Calculated properties

According to r2SCAN, MgPbSnTe<sub>3</sub> in P3m1, no. 156 ([0001] axis strained by +3%, remaining dimensions unchanged) has a calculated band gap E<sub>g</sub> of 0.28 eV. At the SG4 level, AlSc<sub>2</sub>Zn in P4/mmm, no. 123 (remark: without LO-TO splitting) shows a highest phonon wavenumber at q = 0 (without LO–TO splitting) of 279 cm^-1.